Simulation summary

2D heterostructure In2Se3-tet/PtSeTe by r²SCAN+rVV10 -> interface binding energy 13.22 meV Å⁻², separation between the two sheets 3.635 Å, interfacial dipole shift 0.018 eV
2D heterostructure Bi$_2$Te$_2$S/In2Se3-tet by r²SCAN+rVV10 -> interface binding energy 13.06 meV Å⁻², separation between the two sheets 3.548 Å